First-principles data

## AuGa on CdSe(0001)
r2SCAN results
interfacial energy σ: 0.38 J/m²

## Ag₄Al₅ in Cm, no. 8
r2SCAN results
average QTAIM charge of Ag: -0.71 e
average QTAIM charge of Al: 0.57 e

## ScCu₈Au₃ in P3m1, no. 156
r2SCAN results
unscreened Drude ħω_p: 4.32 eV
minimum unscreened plasma energy over polarizations: 4.09 eV
plasmonic figure of merit −ε′/ε″ at 633 nm: 0.45
solar-weighted absorptance of an optically thick sample: 31 %
daylight transmittance of a 10 nm film: 26 %
hyperbolic window width: 0.00 eV

## LuSc₆Se₈ in P6₃mc, no. 186
r2SCAN results
volume: 22.0 Å³/atom